{"compound": "Y2Co5Si4", "space_group": "Fmmm", "method": "DFT (r2SCAN)", "ρλ along the worst axis [×10⁻¹⁶ Ω m²]": 27.2}
{"compound": "Au3 Y2 Zn9", "space_group": "Cmcm", "method": "DFT (r2SCAN)", "ρλ along the worst axis [×10⁻¹⁶ Ω m²]": 20.6}
{"compound": "LiV2B6", "space_group": "P6/mmm", "method": "DFT (r2SCAN)", "ρλ along the worst axis [×10⁻¹⁶ Ω m²]": 23.0}
{"compound": "Ag3 Au4 Ga4", "space_group": "P-1", "method": "DFT (r2SCAN)", "ρλ along the worst axis [×10⁻¹⁶ Ω m²]": 16.4}
{"compound": "Cu2 In1 Y1", "space_group": "P63/mmc", "method": "DFT (r2SCAN)", "ρλ along the worst axis [×10⁻¹⁶ Ω m²]": 13.6}
{"compound": "Al7 Hf3", "space_group": "C2/m", "method": "DFT (r2SCAN)", "ρλ along the worst axis [×10⁻¹⁶ Ω m²]": 17.7}
{"compound": "Pt3 Rh3 Ru2", "space_group": "Immm", "method": "DFT (r2SCAN)", "ρλ along the worst axis [×10⁻¹⁶ Ω m²]": 7.50}
{"compound": "As2 Si1 V4", "space_group": "I4/mcm", "method": "DFT (r2SCAN)", "ρλ along the worst axis [×10⁻¹⁶ Ω m²]": 30.6}
{"compound": "Mg16Zn12Sn", "space_group": "Cm", "method": "DFT (r2SCAN)", "ρλ along the worst axis [×10⁻¹⁶ Ω m²]": 24.5}
{"compound": "Cu1 Sb1 Zr2", "space_group": "P21/m", "method": "DFT (r2SCAN)", "ρλ along the worst axis [×10⁻¹⁶ Ω m²]": 31.6}
{"compound": "Cu1 Gd1 Mg1", "space_group": "P-62m", "method": "DFT (r2SCAN)", "ρλ along the worst axis [×10⁻¹⁶ Ω m²]": 27.9, "degree of transport spin polarisation [%]": -10}
{"compound": "Ga4 Pd3 Zr2", "space_group": "Cmce", "method": "DFT (r2SCAN)", "ρλ along the worst axis [×10⁻¹⁶ Ω m²]": 22.1}